compound; space group; method; plasma frequency [eV]; root mean square (RMS) electron velocity on the Fermi surface [×10⁵ m/s]; resistivity–mean free path product (ρλ) [×10⁻¹⁶ Ω m²]; minimum unscreened plasma frequency [eV]; maximum plasma frequency [eV]; ρ_0λ along the best axis [×10⁻¹⁶ Ω m²]
Hf₄ZrN₆; Cmcm; r2SCAN; 3.49; 4.93; 21.4; 2.48; 4.59; 13.4